Simulation summary

LaBiN2Br2 (Pmm2, No. 25) by PBE+D3(BJ) => conventional cell volume (Z = 1) 153.9 Å³
YScPdCu (F-43m, No. 216) by r²SCAN+D3(BJ)-ATM => conventional cell volume (Z = 4) 305.8 Å³
Sc6GaSi (P-6m2, No. 187) by TM => conventional cell volume 160.7 Å³, number of formula units Z 1
Mg3HgS4 (Cmmm) by HSE06 => conventional cell volume 296.6 Å³, number of atoms in the cell 16
CuAl3P2Se2 (P-4m2, No. 115) by r2SCAN => conventional cell volume (8 atoms) 168.5 Å³
RbPdH3 (I4/mcm, No. 140) by r2SCAN => conventional cell volume 286.4 Å³, number of atoms in the cell 20
TiSiC2 (P3m1, No. 156) by PBEsol => conventional cell volume 46.00 Å³, number of formula units Z 1, volume per atom 11.50 Å³
Cd2SnGeP2As2 (C2) by PBEsol => conventional cell volume (16 atoms) 398.9 Å³
B1 yttrium antimonide by PBE => conventional cell volume 238.1 Å³, number of formula units Z 4
AlAg (Pm-3m) by PBE => conventional cell volume 33.90 Å³, number of atoms in the cell 2
LiNbIrAl (F-43m, No. 216) by SevenNet-0 (machine-learned potential) => conventional cell volume 238.2 Å³, number of formula units Z 4, volume per atom 14.89 Å³
La3Co8B2Si4 (Fmmm) by PBE => conventional cell volume 960.2 Å³, number of atoms in the cell 68
Mo2IrSi3 (P4/mmm, No. 123) by MACE-MPA-0 (machine-learned potential) => conventional cell volume (6 atoms) 81.81 Å³, volume per atom 13.63 Å³
red bronze KMo3O9 (C2/m) by r²SCAN+D4 => conventional cell volume (52 atoms) 699.4 Å³, volume per atom 13.45 Å³
Cu3Al2 (C2/m) by EAM (force field) => conventional cell volume (10 atoms) 127.3 Å³
wolframite-type indium niobate by r2SCAN => conventional cell volume (12 atoms) 145.2 Å³
C6Br4O6Ru2 (C2/m, No. 12) by rVV10 => conventional cell volume 693.4 Å³, number of atoms in the cell 36
Tb2GeCl2 (P-3m1, No. 164) by r²SCAN+D4 => conventional cell volume 133.5 Å³, number of atoms in the cell 5, volume per atom 26.70 Å³
SrCaHf2O6 (I-42m, No. 121) by LDA => conventional cell volume 254.7 Å³, number of formula units Z 2, volume per atom 12.74 Å³
SrAs2 (P2_1/m, No. 11) by r²SCAN+rVV10 => conventional cell volume (6 atoms) 152.9 Å³, volume per atom 25.48 Å³
YCu (Pm-3m) by r2SCAN => conventional cell volume (2 atoms) 41.57 Å³
CoIn2 (I4/mcm, No. 140) by HSE06 (remark: doubtful) => conventional cell volume (Z = 4) 228.0 Å³
lead dioxide (Pnma, No. 62) by r2SCAN => conventional cell volume (Z = 4) 176.6 Å³, volume per atom 14.72 Å³
Nb2AuC (P6_3/mmc, No. 194) by r²SCAN+SOC => conventional cell volume 119.4 Å³, number of atoms in the cell 8